r2SCAN+rVV10 with HSE06 band edges gives the Se_Cl defect in Cs₅Nb₂S₄Cl₉ (#71) (site 8l at 0 0.25 0.13) (remark: further charges may be stable) an acceptor ionization energy (−/0) of 1.51 eV and an E_CBM - E(−/0) of 1.18 eV. HSE06 predicts that the Hᵢ defect in SnTe₃O₈ (#206) has an E(−/+) - E_VBM of 3.91 eV and an E_CBM - E(−/+) of 0.74 eV. HSE06 predicts that Li on Be's site in HgBeS2 (Pna21) has an E(−/+) - E_VBM of 0.51 eV and an E_CBM - E(−/+) of 2.07 eV. HSE06 gives the Fᵢ defect in molybdenite (molybdenum(IV) sulfide) (#194) an E(−/+) - E_VBM of 0.28 eV and an E_CBM - E(−/+) of 1.17 eV. HSE06 gives Sn_Zn-Hᵢ in wurtzite zinc(II) oxide (remark: Sn_Zn–H_i(+3) is lower with its parts further apart) an E(+/3+) - E_VBM of 1.46 eV and an E_CBM - E(+/3+) of 1.07 eV. HSE06 gives the C_O defect in tellurium dioxide (#43) an E(3+/4+) - E_VBM of 1.65 eV, an E_CBM - E(3+/4+) of 2.75 eV, an E(2−/0) - E_VBM of 2.80 eV and an E_CBM - E(2−/0) of 1.60 eV. r2SCAN with HSE06 band edges gives the Vac_Ag defect in AgCuGeSe₃ (#9) an acceptor ionization energy (−/0) of 0.16 eV and an E_CBM - E(−/0) of 0.29 eV. r2SCAN with HSE06 band edges predicts that the Va_Bi defect in BiMgVO₅ (#14) (remark: further charges may be stable) has an E(3−/2−) - E_VBM of 1.88 eV and an E_CBM - E(3−/2−) of 2.52 eV. HSE06 predicts that O vacancy in Si2N2O (Cmc21) has an E(0/2+) - E_VBM of 1.33 eV, an E_CBM - E(0/2+) of 5.28 eV, an acceptor ionization energy (−/0) of 5.75 eV, an E_CBM - E(−/0) of 0.86 eV, an E(2−/−) - E_VBM of 6.27 eV and an E_CBM - E(2−/−) of 0.34 eV. HSE06 gives the Baᵢ defect in barium yttrium oxide (#62) (remark: further charges may be stable) an E(+/2+) - E_VBM of 4.45 eV and an E_CBM - E(+/2+) of 0.40 eV. DD-RSH-CAM gives the Gd_In defect in indium gallium zinc oxide (#160) (remark: 4f levels left out) an E(0/+) - E_VBM of 1.06 eV and a donor ionization energy (0/+) of 3.41 eV. PBE0 gives Al_In-Si_In in bixbyite indium sesquioxide (#206) an E(+/2+) - E_VBM of 1.14 eV.